Q: What does r2SCAN+rVV10 give for β-hafnium nitride bromide [No. 166] (at 600 kelvin)?
A: The 100 × F_cubic/F_harmonic at classical thermal displacements is 18, the % of heat-carrying phonon scattering from 4ph processes is 14 and the percentage of κ_lat carried by phonon coherences is 2.

Task: estimate the DFT (LDA) result for GaFeMg [No. 107] (remark: not the ground state).
Answer: calculated electronic band gap 0.00 eV

Task: estimate the r2SCAN+rVV10 result for Ruddlesden-Popper Ba2ZrO4 [I4/mmm].
Answer: G 60 GPa and elastic modulus (E) 156 GPa

Task: estimate the SCAN result for PbY₂ [No. 129].
Answer: average DOS within approximately ±0.2 eV of the Fermi level 0.574 states/eV per atom

Task: estimate the hybrid DFT (HSE06) result for MgSmCsTe₃ [No. 63] (remark: 4f levels left out).
Answer: calculated Eg^dir 2.43 eV, calculated E_gap with SO coupling 2.06 eV and calculated lowest direct bandgap including spin-orbit interaction 2.18 eV

Q: What does r2SCAN + SOC give for mobile holes (h⁺) in B2 RuHf (remark: The undoped crystal's own electrons and holes change the coefficient by 10 μV/K or more up to 10²¹ per cm³ at 300 K, up to 10²¹ at 600 K and up to 10²¹ at 900 K, and the second set's often at heavier doping and lower temperature too. Those values hang on the overlap, and on giving electrons and holes the same relaxation time)?
A: The max. power factor/τ (T = 300 K) is 1.1 ×10¹⁰ W/(m K² s), the max. power factor/τ (T = 600 K) is 4.1 ×10¹⁰ W/(m K² s) and the max. power factor/τ (T = 900 K) is 7.4 ×10¹⁰ W/(m K² s).

Q: What does DFT (r2SCAN) give for Sn₂Ni₂Y [No. 12]?
A: The CIELAB lightness L* is 71, the redness (a*) is 0.00, the CIELAB b* (+ yellow, − blue) is -3 and the C*ab is 3.

Task: estimate the DFT (r2SCAN) result for CaHfAs₂O₈ [No. 119] (at 300 kelvin).
Answer: lattice thermal conductivity 7.4 W/(m·K), phonon thermal conductivity of the isotopically pure crystal 7.5 W/(m·K), lattice thermal conductivity at a crystallite size of 100 nm 5.0 W/(m·K), lattice contribution to the thermal diffusivity 3.0 mm²/s, constant-volume heat capacity 2.46 MJ/(m³ K) and specific-heat-weighted anharmonic phonon linewidth in percent of frequency 1.7

Task: estimate the MS2 result for Sc₄GeSe₃ [No. 65] (remark: doubtful: it includes the strain energy of another functional's geometry).
Answer: E_f -1.54 eV/atom

Q: What does r2SCAN+rVV10 give for C₁₆H₂₂Br₆F₂N₂Sn [No. 2]?
A: The number of electrons in occupied 2p states per F atom is 5.3 and the occupied F 2p band center relative to the valence band maximum is -5.37 eV.

Q: What does r2SCAN+rVV10 give for LuCaNaH₆ [No. 174] (biaxial ε∥ = +0.8%, (11-20) plane) (remark: doubtful)?
A: The average electron effective mass is 1.05 mₑ.

Task: estimate the r2SCAN+rVV10 result for GaSr₃P₃ [No. 62].
Answer: conduction-band effective mass along b 0.16 mₑ, electron effective mass me* along the a direction 0.96 mₑ and electron effective mass me* along the c direction 1.9 mₑ